Computed values

## Ir₄BaGe₆ (I4̄2m, no. 121)
DFT-r2SCAN results
unscreened plasma energy of free electrons: 2.83 eV
least unscreened plasma energy over polarisations: 0.98 eV
lowest plasmon: 17.24 eV
sunlight absorbed by an opaque piece: 55 %
daylight through a 10 nm film: 24 %
width of hyperbolic range: 0.15 eV

## AlAu₆Pd₂ (C2/m, no. 12)
DFT-r2SCAN results
electrons per atom (filled shells, Pd 4d): 9.4
band centre from the Fermi level (filled shells, Pd 4d): -2.96 eV
electrons per atom (filled shells, Au 5d): 9.7
band centre from the Fermi level (filled shells, Au 5d): -4.37 eV
electrons per atom (filled shells, Al 3p): 2.2
band centre from the Fermi level (filled shells, Al 3p): -4.58 eV

## Ga₃ZnSr₂ (Fmmm, no. 69)
DFT-r2SCAN results
interband ε2 (3 eV): 11
interband ε2 (5 eV): 6.0

## KMnSb (P4/nmm)
r²SCAN+rVV10 results
bulk modulus: 28 GPa

## VSnF₄ (C2/c, no. 15)
r²SCAN+U results
energy above hull: 108 meV/atom
density: 4.65 g/cm³
formation energy with spin-orbit coupling: -2.620 eV/atom

## AlLiK₂H₆ (R3̄m, no. 166), Mg substituting for Al (Mg_Al), lattice site 3a (0 0 0), host decomposition products as atomic reservoirs
r²SCAN with HSE06 band edges results
formation energy with Fermi level in mid gap: 1.17 eV

## Er(OH)Se (P21/m)
r²SCAN+rVV10 results
remark: 4f levels left out
computed band gap: 2.83 eV

## Sc₅SbTe₄ (R3̄m, no. 166)
r²SCAN+rVV10 results
magnetic moment: 0.00 μB per atom

## kagome Sn₂Fe₃
DFT-PBEsol results
electron phonon coupling lambda (carriers by spin, minority): 0.23
transport electron phonon coupling (carriers by spin, minority): 0.25

## Cr₂MnTl₂Te₆ (C2/m, no. 12)
r²SCAN+rVV10 results
nearest neighbours (Cr–Te): 2.74 Å
nearest neighbours (Mn–Te): 2.75 Å
nearest neighbours (Tl–Te): 3.29 Å

## Ni₄Fe₃Zr₂ (C2/m, no. 12)
DFT-r2SCAN results
field gradient Vzz (Zr): 4.69 ×10²¹ V/m²
field gradient's asymmetry (Zr): 0.06
quadrupole coupling size (Zr): 19.9 MHz
highest NQR line (Zr): 5.98 MHz
field gradient Vzz (Ni): -2.08 ×10²¹ V/m²
field gradient's asymmetry (Ni): 1

## BiFe₁₃Pr₆ (I4/mcm, no. 140)
DFT-r2SCAN results
mean Bader charge (Pr): 1.05 e
mean Bader charge (Fe): -0.34 e
mean Bader charge (Bi): -1.84 e

## Lu2SnCl2 (P-3m1), sheet, 1 layer
DFT (LDA) results
work function: 3.64 eV

## zircon-type HfSiO₄, N–Y complex (N_O–Y_Hf)
DFT-HSE06 results
binding energy (positive if they attract) (N_O(+1) + Y_Hf(-1) → N_O–Y_Hf(0)): 0.43 eV
binding energy (positive if they attract) (N_O(0) + Y_Hf(-1) → N_O–Y_Hf(-1)): -0.18 eV
binding energy (positive if they attract) (N_O(-1) + Y_Hf(-1) → N_O–Y_Hf(-2)): -0.70 eV

## SnZrNi₂O₆ (R3, no. 146)
r²SCAN+U results
computed band gap: 3.69 eV

## Cu2HgSnS4 (Pmn21), holes
HSE06 with spin–orbit coupling results
Seebeck coefficient at 600 K (doping 1e+18 per cm³): 638 μV/K
Seebeck coefficient at 600 K (doping 1e+19 per cm³): 444 μV/K
Seebeck coefficient at 600 K (doping 1e+20 per cm³): 260 μV/K
Seebeck coefficient at 600 K (doping 1e+21 per cm³): 110 μV/K